Computed values

crystal	symmetry	system	method	remark	static k value	measured
hexagonal K5AuP2	P6_3/mmc, No. 194	-	r2SCAN and r2SCAN+rVV10	has imaginary modes	11.5	-
orthorhombic La2SnS5	Pbam, No. 55	-	DFT (r2SCAN)	-	24.5	-
ThOs4As12	Im-3	-	DFT (r2SCAN)	-	61.7	-
iron phosphate-II	-	-	r2SCAN+U, with HSE06's ε∞	-	12.3	-
BaBiO2Br	I4mm	on the lattice of BaBiO2I	DFT (r2SCAN)	-	24.7	-
rhombohedral ScInGaAlO6	R3, No. 146	-	DFT (PBEsol)	-	29.9	-
rhombohedral potassium iodate (KIO3)	R3c, No. 161	-	DFT (r2SCAN)	-	9.3	KIO3 (P1): static permittivity = 16.85 (298 K, at 2 MHz)
cubic potassium tantalate (KTaO3)	Pm-3m, No. 221	-	DFT (r2SCAN)	-	404.0	static permittivity = 243 (cubic)